Calculated properties

Formula; Space group; Method; Remark; Result
TiNb4AlC2; P-6m2, No. 187; PET-OMAD-S (machine-learned potential); -; "volume of the unit cell 116.1 Å³; number of atoms in the cell 8"
LiF; -; PET-MAD-S 1.6 (machine-learned potential); -; "volume of the unit cell 64.26 Å³; number of formula units Z 4"
Hg2HfCl6; P-1, No. 2; HSE06+D3; -; volume of the unit cell (Z = 1) 237.9 Å³
PaAu2Sn; I4/mmm; DFT (r2SCAN); -; volume of the unit cell (8 atoms) 175.8 Å³
Zn2Ga2S5; P1, No. 1; DFT (r2SCAN); -; "volume of the unit cell 371.2 Å³; number of atoms in the cell 18; volume per atom 20.62 Å³"
InSnO3; P-31m, No. 162; DFT (r2SCAN); -; volume of the unit cell (Z = 2) 172.1 Å³
K2BiWO4(PO4); Ibca, No. 73; DFT (r2SCAN); -; "volume of the unit cell 1741 Å³; number of formula units Z 8; volume per atom 16.74 Å³"
zinc-blende BSb; -; DFT (LDA); -; "volume of the unit cell 138.3 Å³; number of formula units Z 4"
SrPt3Ga2; P6/mmm; DFT-PBEsol; -; "volume of the unit cell 108.3 Å³; number of atoms in the cell 6; volume per atom 18.06 Å³"
Hg4Sn2S3Te3; P3m1, No. 156; DFT-PBEsol; -; "volume of the unit cell 295.1 Å³; number of atoms in the cell 12"
Sr7H12Br2; P-6, No. 174; DFT (r2SCAN); -; volume of the unit cell (Z = 1) 350.1 Å³
Cs2SO4; Pnma, No. 62; r²SCAN0; -; volume of the unit cell (28 atoms) 561.4 Å³
RbBeMnS3; Cmcm, No. 63; DFT (r2SCAN); -; "volume of the unit cell 512.4 Å³; number of formula units Z 4"
zinc-blende ZnS; F-43m, No. 216; DFT (r2SCAN); -; volume of the unit cell (Z = 4) 156.6 Å³
B2 TiCo; Pm-3m, No. 221; RPBE; doubtful; volume of the unit cell (Z = 1) 26.85 Å³
Na4Cr3UO14; P-1; r²SCAN+rVV10; -; "volume of the unit cell (Z = 2) 610.7 Å³; volume per atom 13.88 Å³"
WMo3ReS10; Cm, No. 8; r²SCAN+D3(BJ); -; "volume of the unit cell (30 atoms) 536.9 Å³; volume per atom 17.90 Å³"
In5AlP2Sb4; P3m1, No. 156; DFT-PBEsol; -; "volume of the unit cell (12 atoms) 371.4 Å³; volume per atom 30.95 Å³"
Ag3SeF2; Immm, No. 71; DFT (r2SCAN); -; "volume of the unit cell (Z = 2) 201.1 Å³; volume per atom 16.76 Å³"
Zn2Si2PSb3; C2, No. 5; PET-MAD-S 1.6+D3(BJ) (machine-learned potential); -; "volume of the unit cell 394.0 Å³; number of atoms in the cell 16"
YGe2Si6O; R-3m, No. 166; DFT (r2SCAN); -; "volume of the unit cell (hexagonal axes) 1180 Å³; number of atoms in the cell 60"
Fe3CoPd2; C2/m, No. 12; DFT-PBEsol; -; "volume of the unit cell 149.2 Å³; number of atoms in the cell 12"
Sc3Pd2Pt; P4/mmm, No. 123; DFT (r2SCAN); -; "volume of the unit cell (6 atoms) 106.9 Å³; volume per atom 17.82 Å³"
A15 Nb3Sb; -; DFT (r2SCAN); -; "volume of the unit cell 147.4 Å³; number of formula units Z 2; volume per atom 18.43 Å³"